Calculated properties

Formula, Space group, System, Method, Remark, Result
orthorhombic BaSr2MgO4, Cmmm, -, r2SCAN, -, net moment 0.00 μB/atom
cubic ScRh7, Fm-3m, -, r2SCAN, -, interband ε2 (0.5 eV) 228; interband ε2 (0.75 eV) 105; interband ε2 (1 eV) 71; interband ε2 (1.25 eV) 50; interband ε2 (1.5 eV) 39; interband ε2 (2 eV) 23
tetradymite-type Sb2SeTe2, -, "Bi_Se center, 1 in 7", r2SCAN+rVV10, -, substitution energy 1.58 eV
MgHg4Te5, I-4, -, r2SCAN, -, density 6.92 g/cm³; energy above competing phases 10 meV/atom; cohesive energy 1.85 eV/atom
CoSn2O5, Cmcm, -, r2SCAN+U, -, net moment 0.00 μB/atom
trigonal MnScInAlO6, P31m, -, r2SCAN, -, volume 10.9 Å³/atom
tetragonal SrO2, I4/mmm, holes in the valence band, HSE06 + spin-orbit coupling, -, highest power factor over relaxation time (300 K) 19 ×10¹⁰ W/(m K² s); highest power factor over relaxation time (600 K) 49 ×10¹⁰ W/(m K² s); highest power factor over relaxation time (900 K) 76 ×10¹⁰ W/(m K² s)
Zr3VS8, R-3m, -, r2SCAN+rVV10, -, volume 22.2 Å³/atom
triclinic C10H14O3Se, P-1, -, r2SCAN+rVV10 shifted to the HSE06 gap, -, onset of direct absorption at 1 per μm 5.57 eV; calculated onset above band gap 0.88 eV; onset of direct absorption at 10 per μm 6.22 eV; direct absorption at 589 nm 0.00 per μm; efficiency of an ideal solar cell 0.5 μm thick by direct absorption 0.0 %
CsPaI6, R-3m, -, r2SCAN+rVV10, -, density 4.90 g/cm³; energy above competing phases -21 meV/atom; cohesive energy 3.27 eV/atom
Zr4AgZn5, P4/mmm, -, r2SCAN, -, absorption of a small sphere in water (400 to 700 nm) 14 μm²/μm³; absorption of a small sphere in water (700 to 1350 nm) 4.5 μm²/μm³
tetragonal La2Rh3AlSi4, P-4m2, -, r2SCAN, -, plasma frequency 4.14 eV; rms Fermi velocity 4.89 ×10⁵ m/s; resistivity times mean free path 14.7 ×10⁻¹⁶ Ω m²; lowest plasma frequency 2.46 eV; highest plasma frequency 4.77 eV; resistivity times mean free path along best axis 11.5 ×10⁻¹⁶ Ω m²
orthorhombic Cu3NiO6, Cmmm, (021) surface plane, r2SCAN, -, surface energy 1.18 J/m2
hexagonal Hf3Zr4, P63/m, -, r2SCAN, -, states at the Fermi level 0.72 per eV per atom
β-CuI, P-3m1, "(0001) surface plane, top layer I, then Cu", r2SCAN+rVV10, -, cleavage energy 17.2 meV/Å²; tensile surface stress averaged over directions 0.0 N/m
cubic Sc4ON3, Pm-3m, -, r2SCAN, -, states at the Fermi level 0.16 per eV per atom
trigonal Sn2GeSi, P-3m1, -, MACE-MPA-0 (machine-learned potential), -, lowest optical phonon at the zone centre (negative if imaginary) 35.71 cm⁻¹
CoB, R-3m, "(0001) surface, no spin", r2SCAN, -, surface energy 2.37 J/m2
monoclinic Cs3TiCl6, C2/c, "(111) surface plane, top layer Cs, then Cs and Cl", r2SCAN+U+rVV10, -, surface energy 0.23 J/m2
trigonal Ti2ReNi2Ga, P-3m1, -, PBEsol, -, volume 13.2 Å³/atom
monoclinic Zn2Sn2AsP3, C2, (101) surface plane, r2SCAN, -, surface energy 0.83 J/m2
TiNi4, I4/m, -, r2SCAN, -, lowest optical phonon at the zone centre (negative if imaginary) 166.4 cm⁻¹
rhombohedral Na4Cr3NpS8, R-3m, -, r2SCAN, -, "sizes of spin moments (with spin-orbit coupling, Cr) 2.96 μB; sizes of spin moments (with spin-orbit coupling, Np) 3.14 μB"
rhombohedral In3Al2As4Sb, R3m, -, SevenNet-l3i5 (machine-learned potential), -, volume 28.6 Å³/atom
orthorhombic Ag2CdGeS4, Pna21, -, r2SCAN + spin-orbit coupling, -, undoped carriers of each sign (900 K) 2e+16 per cm³
SrNiF5, P21/c, -, r2SCAN+U shifted to the HSE06 gap, -, refractive index at long wavelengths 1.62; electronic permittivity 2.64; refractive index at 589 nm 1.65; birefringence at long wavelengths 0.111; birefringence at 589 nm 0.123; Abbe number 29
scheelite-type KTcO4, I41/a, interstitial K, r2SCAN with HSE06 band edges, further charges may be stable, unpaired electrons (charge +1) 0.00; unpaired electrons (charge 0) 1
monoclinic Mn3Ni2Zn, C2/m, (101) surface plane, r2SCAN, -, work function 4.44 eV
tetragonal LaNiIrSn2, P4/nmm, -, r2SCAN, -, field gradient Vzz (La) 0.14 ×10²¹ V/m²; field gradient's asymmetry (La) 0.00; quadrupole coupling size (La) 0.719 MHz; highest NQR line (La) 0.154 MHz; field gradient Vzz (Ni) -1.74 ×10²¹ V/m²; field gradient's asymmetry (Ni) 0.00
triclinic PtH2Br4, P-1, -, r2SCAN+rVV10, -, energy above hull 65 meV/atom; cohesive energy 2.60 eV/atom; density 5.28 g/cm³; formation energy with spin-orbit coupling -0.197 eV/atom
monoclinic Sr2Au5Sn2, C2/m, -, r2SCAN, -, volume 25.4 Å³/atom
zircon ScVO4, -, Vac_Sc center, HSE06, further charges may be stable, transition level above valence band (+2/+1) 0.85 eV; transition level below conduction band (+2/+1) 3.39 eV; transition level above valence band (+1/-1) 1.38 eV; transition level below conduction band (+1/-1) 2.87 eV